Calculated properties

| crystal | symmetry | method | result |
|---|---|---|---|
| Ba2Ir2Sn | #15 | r2SCAN meta-GGA | density of states at the Fermi level with spin-orbit coupling 0.15 per eV per atom |
| (NH4)2PO3F | #33 | r²SCAN+rVV10 | average QTAIM atomic volume of N 16.8 Å3; average QTAIM atomic volume of H 2.5 Å3; average QTAIM atomic volume of P 3.0 Å3; average QTAIM atomic volume of O 18.3 Å3; average QTAIM atomic volume of F 16.4 Å3 |
| Cu2ZrGa | #194 | r2SCAN meta-GGA | shortest Cu–Ga distance 2.52 Å; shortest Cu–Zr distance 2.73 Å |
| FePdOTe | #129 | r2SCAN meta-GGA | highest lattice vibrational frequency 563 1/cm; first moment of the normalized phonon density of states 193 1/cm; Debye temperature Θ_D based on the mean phonon frequency ⟨ω⟩ 369 K; largest phonon band gap 0 1/cm; zero-point energy correction 35.8 meV atom⁻¹; constant-volume specific heat capacity at 298 K 0.297 J g⁻¹ K⁻¹ |
| CaYAuTe3 | #63 | r²SCAN+rVV10 | E above hull 51 meV atom⁻¹; cohesive energy E_c 4.29 eV per atom; ρ_calc 6.81 g/cm^3; E_form (SOC) -1.297 eV per atom |
| Cs3ScTa2O8 | #164 | r2SCAN meta-GGA | cell volume per atom 19.5 Å3/atom |
| NaInPu2Cl8 | P2/m | r²SCAN+rVV10 shifted to the HSE06 gap | computed onset–gap separation (E_onset − E_gap) 0.11 eV; energy at which direct absorption first reaches 10 per micrometre 5.11 eV; direct-transition absorption coefficient α(589 nm) 0.00 per μm; maximum theoretical PV efficiency for a 0.5-micrometer-thick absorber (direct absorption only) 6.2 % |
| Sc3In3HfSe8 | #166 | r²SCAN+rVV10 | Sc c-axis RMS displacement at 298 K 0.110 Å; rms displacement of Sc perpendicular to c at 298 K 0.091 Å; In c-axis RMS displacement at 298 K 0.187 Å; rms displacement of In perpendicular to c at 298 K 0.164 Å; Hf c-axis RMS displacement at 298 K 0.104 Å; rms displacement of Hf perpendicular to c at 298 K 0.090 Å |